DFT results

Q: What does r2SCAN+U give for trigonal Ce1 O6 Sb1 V1 (space group P3̄1c)?
A: The zz component of the V electric-field-gradient tensor in its principal axis system is 8.65 ×10²¹ V/m², the asymmetry parameter η of the V EFG tensor is 0.00, the unsigned quadrupole coupling constant (QCC) of V is 10.9 MHz, the highest ν_NQR(V) is 2.33 MHz, the zz component of the Sb electric-field-gradient tensor in its principal axis system is 3.31 ×10²¹ V/m² and the asymmetry parameter η of the Sb EFG tensor is 0.00.

Task: estimate the r²SCAN result for orthorhombic Fe1 Ge3 Sc1 (space group Pbcm).
Answer: zz component of the Sc electric-field-gradient tensor in its principal axis system 0.87 ×10²¹ V/m², asymmetry parameter η of the Sc EFG tensor 0.79, unsigned quadrupole coupling constant (QCC) of Sc 4.65 MHz, highest ν_NQR(Sc) 0.930 MHz, zz component of the Fe electric-field-gradient tensor in its principal axis system -2.66 ×10²¹ V/m² and asymmetry parameter η of the Fe EFG tensor 0.92

Task: estimate the r²SCAN result for orthorhombic F8 Na3 Zr1 (space group Cmcm).
Answer: zz component of the Zr electric-field-gradient tensor in its principal axis system -2.55 ×10²¹ V/m², asymmetry parameter η of the Zr EFG tensor 0.38, unsigned quadrupole coupling constant (QCC) of Zr 10.9 MHz and highest ν_NQR(Zr) 3.17 MHz

Q: What does r²SCAN give for K2PbGeO4 (space group Pmn21)?
A: The zz component of the Ge electric-field-gradient tensor in its principal axis system is -6.09 ×10²¹ V/m², the asymmetry parameter η of the Ge EFG tensor is 0.71, the unsigned quadrupole coupling constant (QCC) of Ge is 28.9 MHz and the highest ν_NQR(Ge) is 4.61 MHz.

Task: estimate the r²SCAN result for tetragonal Ag1 Ga2 Pt1 Sr1 (space group P4/nmm).
Answer: zz component of the Sr electric-field-gradient tensor in its principal axis system 3.04 ×10²¹ V/m², asymmetry parameter η of the Sr EFG tensor 0.00, unsigned quadrupole coupling constant (QCC) of Sr 22.4 MHz, highest ν_NQR(Sr) 3.74 MHz, zz component of the Ag electric-field-gradient tensor in its principal axis system 4.32 ×10²¹ V/m² and asymmetry parameter η of the Ag EFG tensor 0.00

Q: What does r2SCAN+U+rVV10 give for triclinic C₈H₁₆CoO₁₂ (space group P1̄)?
A: The zz component of the Co electric-field-gradient tensor in its principal axis system is -9.80 ×10²¹ V/m², the asymmetry parameter η of the Co EFG tensor is 0.91, the unsigned quadrupole coupling constant (QCC) of Co is 99.5 MHz and the highest ν_NQR(Co) is 19.4 MHz.

Task: estimate the r²SCAN result for hexagonal B1 O3 Rb1 Sr1 (space group P6₃/mmc).
Answer: zz component of the O electric-field-gradient tensor in its principal axis system -6.94 ×10²¹ V/m², asymmetry parameter η of the O EFG tensor 0.54, unsigned quadrupole coupling constant (QCC) of O 4.29 MHz and highest ν_NQR(O) 1.22 MHz

Q: What does r2SCAN+rVV10 give for monoclinic C₁₄H₄Cl₂N₂O₆ (space group P2₁/c)?
A: The zz component of the N electric-field-gradient tensor in its principal axis system is -2.24 ×10²¹ V/m², the asymmetry parameter η of the N EFG tensor is 0.12, the unsigned quadrupole coupling constant (QCC) of N is 1.11 MHz, the highest ν_NQR(N) is 0.863 MHz, the zz component of the Cl electric-field-gradient tensor in its principal axis system is 37.0 ×10²¹ V/m² and the asymmetry parameter η of the Cl EFG tensor is 0.28.

Task: estimate the r²SCAN result for Ti2VGa (space group P42/mmc).
Answer: zz component of the Ti electric-field-gradient tensor in its principal axis system 4.00 ×10²¹ V/m², asymmetry parameter η of the Ti EFG tensor 0.01, unsigned quadrupole coupling constant (QCC) of Ti 23.9 MHz, highest ν_NQR(Ti) 5.12 MHz, zz component of the V electric-field-gradient tensor in its principal axis system 0.75 ×10²¹ V/m² and asymmetry parameter η of the V EFG tensor 0.00

Q: What does r2SCAN+U+rVV10 give for rhombohedral F2 Ni1 Pd1 (space group R3̄m)?
A: The zz component of the Ni electric-field-gradient tensor in its principal axis system is 0.27 ×10²¹ V/m², the asymmetry parameter η of the Ni EFG tensor is 0.00, the unsigned quadrupole coupling constant (QCC) of Ni is 1.07 MHz, the highest ν_NQR(Ni) is 0.533 MHz, the zz component of the F electric-field-gradient tensor in its principal axis system is -0.95 ×10²¹ V/m² and the asymmetry parameter η of the F EFG tensor is 0.00.

Q: What does r2SCAN+U give for Mg2MoO4 (space group P4122)?
A: The zz component of the Mo electric-field-gradient tensor in its principal axis system is -9.66 ×10²¹ V/m², the asymmetry parameter η of the Mo EFG tensor is 0.21, the unsigned quadrupole coupling constant (QCC) of Mo is 5.14 MHz and the highest ν_NQR(Mo) is 1.53 MHz.

Task: estimate the r²SCAN result for orthorhombic Rh1 Sn3 (space group Cmce).
Answer: zz component of the Rh electric-field-gradient tensor in its principal axis system -1.55 ×10²¹ V/m² and asymmetry parameter η of the Rh EFG tensor 0.62